First-principles data

Calculations on rhodplumsite (Pb2Rh3S2) (ε_biax = -1.6% in the (0001) plane) with rVV10+SOC yield an average DOS within approximately ±0.2 eV of the Fermi level of 0.505 states/eV per atom.
Calculations on GaInZnO4 [R3m, no. 160] with hybrid DFT (HSE06) yield a calculated energy band gap of 2.99 eV. When GaInZnO4 (R-3m) is measured, the band gap is 3.5 eV (single crystal).